DFT results

With r²SCAN, we obtain for orthorhombic ZnSiN2 (Pna21) a static εr of 9.3.
With HISS, we obtain for ZnGaScO4 (R3m, #160) (+1.5% biaxial strain in the (0001) plane, other dimensions held) a calculated Eg^dir of 5.044 eV.
Calculations on Sr3SeO6 (P2_1/c, #14) with r²SCAN yield an electron m* (∥ b) of 0.77 m_0, a conduction-band effective mass normal to the (001) plane of 0.80 m_0 and an electron effective mass along the a axis of 0.90 m_0.
Calculations on Rh2BaO6 (P-31m, #162) with PBEsol yield a ΔHf of -1.26 eV per atom.
Calculations on a (111)-oriented surface of AgCsI2 (Cmcm, #63) with r²SCAN yield a specific surface energy of 0.12 J m-2.
Calculations on TlNO2 (P3121) (+2.4% biaxial strain in the (0001) plane, other dimensions held) with PBEsol (remark: doubtful) yield a harmonic average of the effective mass of holes over crystal directions of 1.580 m_0.
Calculations on scandium sesquitelluride (R-3c, #167) with r²SCAN+rVV10 yield an effective mass of electrons in the (001) plane of 0.78 m_0 and an electron effective mass along c of 2.1 m_0.
Calculations on MoP2O7 (Pa-3) with r²SCAN+U (remark: has imaginary modes) yield a min. phonon freq. (imag. as negative) of -253 cm⁻¹ and a max. phonon frequency of 1293 cm⁻¹.
With r²SCAN+rVV10, we obtain for a film of Pd4S(110) on RbF(100) a shortest interatomic distance across the interface of 2.17 angstrom and an interface dipole Δ of 2.27 eV.
Calculations on BaCaMg2Si2 (P-3m1) with r²SCAN (remark: metallic, and in good metals electrons carry most of the heat) yield a Pugh's ductility index (B/G) of 1.35, a longitudinal sound velocity of 5.42 km/s, a transverse elastic wave velocity vt of 3.31 km/s, an average speed of sound of 3.66 km/s, a characteristic Debye temperature Θ of 367 K and an amorphous limit of the lattice thermal conductivity of 0.76 W/(m·K).
With r²SCAN+rVV10, we obtain for Cu(111) on top of Si-terminated W5Si3(110) (W5Si3 type) a separation work of 3.18 J m-2, a work of adhesion (lesser of the work of separation and twice the metal surface energy) of 3.18 J m-2, a contact angle θ of 44 deg and an equilibrium interfacial distance d0 of 1.50 angstrom.
Calculations on Pu2Fr3Cl8 (P-1, #2) with r²SCAN+U yield an E_hull of 15 meV/atom and a calculated density of 4.57 g/cm^3.
Calculations on the O self-interstitial (O_i) in BiB2O4F (P3_2, #145) (in the growth that favours it most) with r²SCAN with HSE06 band edges yield an E_form at the VBM (q = +2) of 0.77 eV, an E_form at the VBM (q = +1) of 1.46 eV and an E_form at the VBM (q = -1) of 6.03 eV.
Calculations on antiperovskite SnCa3O (Pm-3m, #221) (+0.75% biaxial strain in the (111) plane) with r²SCAN (remark: without LO-TO splitting) yield an ω_max(Γ) of 292 cm⁻¹.
With r²SCAN+U+rVV10, we obtain for WFr2OCl5 (I4mm, #107) an E_hull of 0.0 meV/atom and a calculated density of 5.06 g/cm^3.
Calculations on ZnAu5Sb (P4/mmm, #123) with r²SCAN yield a Fermi-level DOS including spin-orbit effects of 0.37 per eV per atom.
Calculations on the InSe(0001) (P-6m2)/Ge2As2Te5(0001) heterojunction with r²SCAN+rVV10 with HSE06 band edges yield a barrier height for holes going from InSe to Ge2As2Te5 of -0.807 eV and a barrier height for electrons going from Ge2As2Te5 to InSe of -0.158 eV.
With r²SCAN, we obtain for ordered Mg0.5Hg0.5S (P-4m2, #115) (at 300 K) a median vg of heat-carrying phonons along the κ_max direction of 2.4 km/s and a median lifetime of heat-carrying phonons along the direction of highest thermal conductivity of 2.9 ps.
With r²SCAN, we obtain for an Ag-for-Sr substitution (Ag_Sr) in Cu3Sr2O5 (Cmmm, #65) (1 in 8) a mean density of states in a window of roughly ±0.4 eV centred on EF of 0.266 states/eV per atom.
Calculations on CrCaSi2O6 (C2/c, #15) with r²SCAN+U (remark: has imaginary modes; without LO-TO splitting) yield an ω_max(Γ) of 1054 cm⁻¹.
With r²SCAN, we obtain for a (0001)-oriented surface of Al4Ag3Ta4C2 (R3m, #160) (remark: on (0001), next to Ag) a r2SCAN activation energy for dissociation of adsorbed H2O of 1.50 eV, an energy barrier for dissociating gaseous H2O on the surface (r²SCAN) of 1.21 eV, an energy of dissociatively adsorbed H2O with adjacent fragments, using the r²SCAN functional of 0.57 eV and a r2SCAN TS energy for H2O dissociation relative to the gas-phase molecule and clean surface of 1.21 eV.
Calculations on Sc2As (P4/nmm, #129) with LDA (VWN) yield a mean density of states in a window of roughly ±0.2 eV centred on EF of 0.804 states/eV per atom.
With r²SCAN, we obtain for Zn15Mg2Sc2 (R-3m, #166) a CIE L* of 84, an a* (CIELAB colour) of -2, a color parameter b* of -3 and a C* (CIELAB color) of 3.
With HSE06 + spin-orbit coupling, we obtain for free carriers (electrons) in lanthanum scandium oxide (R-3c, #167) a thermoelectric power at 600 K and a carrier density of 1e+18 cm⁻³ of -631 μV K⁻¹, a thermoelectric power at 600 K and a carrier density of 1e+19 cm⁻³ of -434 μV K⁻¹, a thermoelectric power at 600 K and a carrier density of 1e+20 cm⁻³ of -252 μV K⁻¹ and a thermoelectric power at 600 K and a carrier density of 1e+21 cm⁻³ of -127 μV K⁻¹.